| formula | symmetry | system | lab value | functional | remark | result |
|---|---|---|---|---|---|---|
| chalcopyrite GaAs₀.₅P₀.₅ | - | at 300 K | GaAs0.5P0.5 (alloy, F-43m): thermal conductivity 0.14 W/(cm K) (polycrystal, 273 K, Te-, Se- or Si-doped, n = 2-4e18 cm-3) | DFT (r2SCAN) | - | lattice thermal conductivity (a) 41 W/(m K); lattice thermal conductivity (b) 41 W/(m K); lattice thermal conductivity (c) 40 W/(m K) |
| a-GeAsSe (atomic ratio Ge:As:Se = 25:31:44) | - | - | - | r2SCAN+rVV10 | a learned potential made the glass; its conductivities tend to be high | Cahill-Pohl minimum thermal conductivity at 300 K 0.31 W/(m K); Cahill-Pohl minimum thermal conductivity at high temperature 0.31 W/(m K); longitudinal speed of sound 2.51 km/s; transverse speed of sound 1.36 km/s |
| Mn₃CrSn₂(PO₄)₆ | #1 | - | - | r2SCAN+U | - | elastic constant (C24) -13.9 GPa; elastic constant (C25) -6.2 GPa; elastic constant (C26) -15.6 GPa; elastic constant (C34) -5.9 GPa; elastic constant (C35) -2.2 GPa; elastic constant (C36) -15.7 GPa |
| Mg2MnTaO6 | P1 | - | - | r2SCAN+U and HSE06 | signs depend on the cell's orientation | piezoelectric strain coefficient (d11) 0.4 pC/N; piezoelectric strain coefficient (d12) 0.0 pC/N; piezoelectric strain coefficient (d13) -1.1 pC/N; piezoelectric strain coefficient (d14) 3.5 pC/N; piezoelectric strain coefficient (d15) -1.5 pC/N; piezoelectric strain coefficient (d16) -1.8 pC/N |
| TiZrSnS6 | Cm | - | - | r2SCAN+D3(BJ) | doubtful: the cell and its end members may not have kept one structure | energy of mixing from TiSn2S6 and TiZr2S6 in the C2/m structure 12.46 meV/atom |
| Na₄Np₃TaN₈ | #166 | - | - | DFT (r2SCAN) | - | states at the Fermi level 0.13 per eV per atom |
| Rb3BiPu3S8 | R-3m | - | - | hybrid DFT (HSE06) | - | calculated gap of one spin 3.39 eV |
| Tm₂Ti₂O₇ | #227 | Ti-site vacancy (VTi) | - | r2SCAN with HSE06 band edges | - | unpaired electrons (charge +4) 0.00; unpaired electrons (charge +3) 1; unpaired electrons (charge +2) 0.00; unpaired electrons (charge +1) 1; unpaired electrons (charge 0) 0.00; unpaired electrons (charge -4) 0.00 |